r2SCAN predicts that LiInF4 (Pbcn) has a conventional cell volume of 333.4 Å³, a number of formula units Z of 4 and a volume per atom of 13.89 Å³.
SevenNet-0 (machine-learned potential) gives Rh5PtNi4 (P3m1) a conventional cell volume (Z = 1) of 133.3 Å³.
r2SCAN gives the molybdenum boride Mo₃B (#63) a conventional cell volume of 210.2 Å³ and a number of atoms in the cell of 16.
r2SCAN gives the thulium actinium oxide TmAcO₃ (#62) a conventional cell volume (Z = 4) of 308.0 Å³.
MACE-MPA-0 (machine-learned potential) gives Lu2Pt2Al (C2/m) a conventional cell volume (Z = 2) of 200.1 Å³.
PET-OMat-S (machine-learned potential) predicts that Cs₃WO₃F₃ (#146) has a conventional cell volume (hexagonal axes) of 683.0 Å³ and a number of formula units Z of 3.
r2SCAN predicts that Pb2CuHgO4 (P4/mmm) has a conventional cell volume of 131.8 Å³ and a number of atoms in the cell of 8.
r2SCAN gives intermetallic Ba₄AuIn₃ (#123) a conventional cell volume of 295.7 Å³ and a number of atoms in the cell of 8.
PBEsol predicts that Sr₂CuO₂ClI (#107) has a conventional cell volume of 280.7 Å³, a number of atoms in the cell of 14 and a volume per atom of 20.05 Å³.
r2SCAN gives ScAgO2 (P63/mmc) a conventional cell volume (Z = 2) of 110.8 Å³.
CAM-B3LYP predicts that In₂GaP₂Sb (#1) has a conventional cell volume of 158.9 Å³ and a number of formula units Z of 1.
PBE predicts that BaSrCoNiO₅ (#47) has a conventional cell volume (Z = 1) of 117.6 Å³.